{"formula": "PbZnVO4(OH)", "sg": "P2_12_12_1", "xc": "r2SCAN+U", "volume of the conventional unit cell (Z = 4) [Å³]": 432.7}
{"formula": "Na3Au2Sn", "sg": "Fmm2", "xc": "r2SCAN", "volume of the conventional unit cell [Å³]": 559.2, "number of atoms in the cell": 24, "volume per atom [Å³]": 23.30}
{"formula": "Tl3SeBr", "sg": "Pnma", "xc": "r2SCAN", "volume of the conventional unit cell (20 atoms) [Å³]": 672.2}
{"formula": "CaCu2O4", "sg": "I4_1/a", "xc": "r2SCAN+U", "volume of the conventional unit cell [Å³]": 305.8, "number of atoms in the cell": 28, "volume per atom [Å³]": 10.92}